Calculated properties

| formula | space group | theory | result |
|---|---|---|---|
| Cu2HgTiSe4 | I-42m | DFT (LDA) | unit-cell volume (16 atoms) 356.7 Å³ |
| YAl3Ga2N6 | P3m1 | DFT-PBE | unit-cell volume (Z = 1) 118.9 Å³ |
| rhombohedral Ca₃NiTiO₆ | R3̄c, no. 167 | MACE-MPA-0 (machine-learned potential) | unit-cell volume (hexagonal axes) 807.9 Å³; number of atoms in the cell 66 |
| trigonal Li₂PbMgP₂O₈ | P3̄, no. 147 | DFT-PBE | unit-cell volume (14 atoms) 155.8 Å³; volume per atom 11.13 Å³ |
| spinel ZnTi₂O₄ | - | GFN1-xTB (tight binding) | unit-cell volume 563.9 Å³; number of atoms in the cell 56 |
| tetragonal Hf₃B₂ | P4/mbm, no. 127 | OFR2 | unit-cell volume 143.3 Å³; number of formula units Z 2 |
| cubic TaNbTc₂ | Fm3̄m, no. 225 | SevenNet-0 (machine-learned potential) | unit-cell volume (16 atoms) 260.6 Å³; volume per atom 16.29 Å³ |
| rhombohedral LuInC₃N₆ | R3, no. 146 | DFT-r2SCAN | unit-cell volume (hexagonal axes) 482.6 Å³; number of atoms in the cell 33; volume per atom 14.63 Å³ |
| monoclinic In₂TeS₄ | C2/m, no. 12 | DFT (LDA) | unit-cell volume (14 atoms) 339.4 Å³; volume per atom 24.24 Å³ |
| rhombohedral Cd₄HgS₃Te₂ | R3m, no. 160 | DFT-PBEsol | unit-cell volume (hexagonal axes) 850.7 Å³; number of atoms in the cell 30; volume per atom 28.36 Å³ |
| CsCl-type AuMg | - | DFT-PBE | unit-cell volume (Z = 1) 36.14 Å³ |
| tetragonal Sc₃MgAl₂ | P4/mmm, no. 123 | DFT-r2SCAN | unit-cell volume 122.6 Å³; number of atoms in the cell 6 |